Within r2SCAN+rVV10, ZnMg$_{3}$Se$_{4}$ in P-43m is found to have an E$_{hull}$ of 31 meV per atom, a cohesive energy (E$_{coh}$) of 3.52 eV/atom and a volumetric mass density of 3.75 g/cc. Within r2SCAN, NbTaO$_{5}$ in Pnma is found to have an E$_{hull}$ of 89 meV per atom, a cohesive energy (E$_{coh}$) of 6.99 eV/atom, a volumetric mass density of 4.70 g/cc and a formation energy per atom including spin-orbit coupling of -2.900 eV/atom. NaCdPS4 in I-4 was studied in r2SCAN+rVV10, where its E$_{hull}$ equals 44 meV per atom, its cohesive energy (E$_{coh}$) equals 3.31 eV/atom and its volumetric mass density equals 2.69 g/cc. Within r2SCAN, NaN$_{4}$H$_{12}$B in Cc is found to have an E$_{hull}$ of 227 meV per atom, a cohesive energy (E$_{coh}$) of 3.22 eV/atom and a volumetric mass density of 1.13 g/cc. Within r2SCAN+U, VCuBi$_{2}$O$_{7}$ in P-1 is found to have an E$_{hull}$ of 73 meV per atom, a volumetric mass density of 7.13 g/cc, a formation energy per atom including spin-orbit coupling of -1.424 eV/atom and a DOS at E$_{F}$ with SOC of 0.08 per eV per atom. Within r2SCAN+U, CrCoCsF$_{6}$ in C2/m is found to have an E$_{hull}$ of 0.0 meV per atom and a volumetric mass density of 4.25 g/cc. Within r2SCAN+rVV10, CsMnCmSe$_{3}$ in Cmcm is found to have an E$_{hull}$ of 0.0 meV per atom, a cohesive energy (E$_{coh}$) of 4.37 eV/atom, a volumetric mass density of 5.99 g/cc, a net magnetic moment of 0.00 μB per formula unit and a formation energy per atom including spin-orbit coupling of -1.616 eV/atom. RbGdP2S6 in P-1 was studied in r2SCAN+rVV10, where its E$_{hull}$ equals 0.0 meV per atom, its cohesive energy (E$_{coh}$) equals 4.20 eV/atom and its volumetric mass density equals 3.41 g/cc. InPoI in P2$_{1}$/c was studied in r2SCAN+rVV10, where its E$_{hull}$ equals 0.0 meV per atom, its cohesive energy (E$_{coh}$) equals 2.64 eV/atom, its volumetric mass density equals 6.23 g/cc and its formation energy per atom including spin-orbit coupling equals -0.412 eV/atom. SnYF$_{7}$ in P2$_{1}$/c was studied in r2SCAN, where its E$_{hull}$ equals 0.0 meV per atom, its cohesive energy (E$_{coh}$) equals 5.02 eV/atom, its volumetric mass density equals 4.33 g/cc and its formation energy per atom including spin-orbit coupling equals -3.514 eV/atom. CeNa$_{6}$O$_{5}$ in I4mm was studied in r2SCAN, where its E$_{hull}$ equals 5 meV per atom, its cohesive energy (E$_{coh}$) equals 4.06 eV/atom and its volumetric mass density equals 3.51 g/cc. Within r2SCAN+rVV10, Sn$_{2}$BaTl$_{2}$Se$_{4}$ in C2/m is found to have an E$_{hull}$ of 61 meV per atom, a cohesive energy (E$_{coh}$) of 3.58 eV/atom, a volumetric mass density of 6.51 g/cc and a formation energy per atom including spin-orbit coupling of -0.811 eV/atom. Within r2SCAN, MnSrOS in Cmc2$_{1}$ is found to have an E$_{hull}$ of 4 meV per atom, a cohesive energy (E$_{coh}$) of 4.89 eV/atom and a volumetric mass density of 3.93 g/cc. Fe$_{4}$SrBaO$_{8}$ in Imm2 was studied in r2SCAN+U, where its E$_{hull}$ equals 0.0 meV per atom and its volumetric mass density equals 4.56 g/cc. Cr$_{2}$InFeO$_{8}$ in C2/m was studied in r2SCAN+U, where its E$_{hull}$ equals 88 meV per atom and its volumetric mass density equals 4.39 g/cc. AgAu3S2 in R-3m was studied in r2SCAN+rVV10, where its E$_{hull}$ equals 34 meV per atom, its cohesive energy (E$_{coh}$) equals 3.52 eV/atom, its volumetric mass density equals 9.31 g/cc and its formation energy per atom including spin-orbit coupling equals -0.039 eV/atom. Cu$_{2}$YbNaF$_{8}$ in I422 was studied in r2SCAN, where its E$_{hull}$ equals 0.0 meV per atom, its cohesive energy (E$_{coh}$) equals 4.31 eV/atom, its volumetric mass density equals 5.48 g/cc and its formation energy per atom including spin-orbit coupling equals -2.831 eV/atom. Within r2SCAN+rVV10, AlAsBr6 in C2/m is found to have an E$_{hull}$ of 3 meV per atom, a cohesive energy (E$_{coh}$) of 2.82 eV/atom and a volumetric mass density of 3.77 g/cc. Within r2SCAN, CeAsO$_{4}$Br in C2/m is found to have an E$_{hull}$ of 0.0 meV per atom, a cohesive energy (E$_{coh}$) of 4.98 eV/atom and a volumetric mass density of 5.03 g/cc. AlLiNaF$_{5}$ in C2/c was studied in r2SCAN, where its E$_{hull}$ equals 10 meV per atom, its cohesive energy (E$_{coh}$) equals 4.84 eV/atom and its volumetric mass density equals 2.78 g/cc. scandium sesquisulfide in C2/m was studied in r2SCAN, where its E$_{hull}$ equals 0.0 meV per atom, its cohesive energy (E$_{coh}$) equals 5.58 eV/atom and its volumetric mass density equals 2.90 g/cc. When Sc2S3 (Fddd) is measured, the cohesive energy is 5.71 eV per atom (heats of formation) and the density is 2.917 g/cm³ (x-ray). Ba2Sr(BO3)2 in C2/m was studied in r2SCAN, where its E$_{hull}$ equals 0.0 meV per atom, its cohesive energy (E$_{coh}$) equals 6.26 eV/atom and its volumetric mass density equals 4.93 g/cc. TlMg2InCl6 in C2/c was studied in r2SCAN+rVV10, where its E$_{hull}$ equals 110 meV per atom, its cohesive energy (E$_{coh}$) equals 3.34 eV/atom, its volumetric mass density equals 3.33 g/cc and its formation energy per atom including spin-orbit coupling equals -1.667 eV/atom. PuNaO$_{3}$ in Pnma was studied in r2SCAN, where its E$_{hull}$ equals 66 meV per atom, its cohesive energy (E$_{coh}$) equals 5.30 eV/atom, its volumetric mass density equals 7.63 g/cc and its formation energy per atom including spin-orbit coupling equals -2.805 eV/atom. Within r2SCAN+rVV10, Bi$_{4}$ScPaCa$_{2}$ in P2/m is found to have an E$_{hull}$ of 14 meV per atom, a cohesive energy (E$_{coh}$) of 4.01 eV/atom, a volumetric mass density of 7.89 g/cc and a formation energy per atom including spin-orbit coupling of -0.805 eV/atom. Within r2SCAN+rVV10, Cs3PrTb2S6 in C2/m (remark: 4f levels left out) is found to have an E$_{hull}$ of 6 meV per atom and a volumetric mass density of 4.89 g/cc. tungsten oxytrichloride in P4$_{2}$/mnm was studied in r2SCAN+U+rVV10, where its E$_{hull}$ equals 0.0 meV per atom and its volumetric mass density equals 4.59 g/cc. Tl$_{3}$Na$_{3}$GeI$_{8}$ in R-3m was studied in r2SCAN+rVV10, where its E$_{hull}$ equals 37 meV per atom, its cohesive energy (E$_{coh}$) equals 2.65 eV/atom, its volumetric mass density equals 5.06 g/cc and its formation energy per atom including spin-orbit coupling equals -0.867 eV/atom. Within r2SCAN, cadmium chromium sulfide thiospinel is found to have an E$_{hull}$ of 0.0 meV per atom, a cohesive energy (E$_{coh}$) of 3.85 eV/atom and a volumetric mass density of 4.21 g/cc. In the lab, it shows a density of 4.259 g/cm³ (spinel, theoretical full density). Within r2SCAN+U, Fe$_{2}$La$_{2}$SrO$_{7}$ in I4mm is found to have an E$_{hull}$ of 31 meV per atom and a volumetric mass density of 6.29 g/cc. RuAg$_{2}$F$_{6}$ in C2/m was studied in r2SCAN, where its E$_{hull}$ equals 0.0 meV per atom, its cohesive energy (E$_{coh}$) equals 3.59 eV/atom and its volumetric mass density equals 5.40 g/cc. Fe$_{2}$BaCsBr$_{8}$ in P1 was studied in r2SCAN+U+rVV10, where its E$_{hull}$ equals 66 meV per atom and its volumetric mass density equals 3.93 g/cc.